DFT results

1. FeCuAsI (P21/m): r2SCAN+rVV10 volume of the unit cell (Z = 2) 161.9 Å³, volume per atom 20.24 Å³
2. NaHg12 (Im-3): r²SCAN unit cell volume 686.9 Å³, number of formula units Z 2
3. ScTiN2 (P4/mmm): PBE cell volume V (Z = 1) 41.71 Å³
4. LiZn2AlSe4 (I-4): r²SCAN cell volume V (Z = 2) 363.8 Å³